{"compound": "Bi₃InS₆", "space_group": "R3m, #160", "method": "r2SCAN+rVV10", "bulk modulus [GPa]": 36}
{"compound": "Ta8Pt", "space_group": "Fmmm", "method": "DFT (r2SCAN)", "elastic constant (C11) [GPa]": 295, "elastic constant (C12) [GPa]": 174, "elastic constant (C13) [GPa]": 161, "elastic constant (C22) [GPa]": 283, "elastic constant (C23) [GPa]": 185, "elastic constant (C33) [GPa]": 334}
{"compound": "TbMg₃", "space_group": "Fm3̄m, #225", "method": "DFT (r2SCAN)", "elastic constant (C11) [GPa]": 63.5, "elastic constant (C12) [GPa]": 32.5, "elastic constant (C44) [GPa]": 46.5}
{"compound": "ScRh₅", "space_group": "Cmmm, #65", "method": "DFT (r2SCAN)", "field gradient Vzz (Sc) [×10²¹ V/m²]": -0.68, "field gradient's asymmetry (Sc)": 0.88, "quadrupole coupling size (Sc) [MHz]": 3.62, "highest NQR line (Sc) [MHz]": 0.712}
{"compound": "Na₂MgSi₅O₁₂ pyroxene", "system": "mobile electrons", "method": "HSE06 + SOC", "Seebeck coefficient at 900 K (doping 1e+18 per cm³) [μV/K]": -530, "Seebeck coefficient at 900 K (doping 1e+19 per cm³) [μV/K]": -334, "Seebeck coefficient at 900 K (doping 1e+20 per cm³) [μV/K]": -154}
{"compound": "HfSi₅N₈", "space_group": "C2/m, #12", "system": "O_N center", "method": "the study of a defect in HSE06 (with r2SCAN's lattice and size correction)", "defect's donor level by HSE06, below the conduction-band bottom [eV]": 0.88, "defect's acceptor level by HSE06, above the valence-band top [eV]": 3.33, "defect's deepest level by HSE06, from the nearer band edge [eV]": 0.88}
{"compound": "Ca₆Bi₃P", "space_group": "C2/m, #12", "method": "r2SCAN+rVV10", "formation energy [eV/atom]": -1.0}
{"compound": "NaScTiPbO₆", "space_group": "R3, #146", "method": "MACE-MPA-0 (machine-learned potential)", "elastic constant C44 [GPa]": 51.15, "highest zone-centre vibration of the computed cell [cm⁻¹]": 661.6, "energy of mixing from NaScPb2O6 and NaScTi2O6 in the R3 structure [meV/atom]": 7.662, "Poisson's ratio (Hill average)": 0.305, "longitudinal speed of sound in a polycrystal [km/s]": 6.053, "transverse speed of sound in a polycrystal [km/s]": 3.205}